First-principles data

We ran HSE06 on CuV2S4 [Fd-3m] and found that its theoretical band gap is 0.00 eV. In experiments on CuV2S4 (Fd-3m), the band gap is 0 eV (spinel, a metal, no gap). When TbIG (Tb3Fe5O12) is calculated with HSE06 (remark: 4f levels left out), the theoretical band gap is 3.19 eV. We ran HISS on Zr2OsCo [#166] ((110) biaxial strain, ε = -3%) (remark: not the ground state) and found that its theoretical band gap is 0.00 eV. When HfThCl8 [I-4m2] (+1.5% biaxial strain in the (110) plane, other dimensions held) is calculated with r2SCAN, the theoretical band gap is 3.75 eV.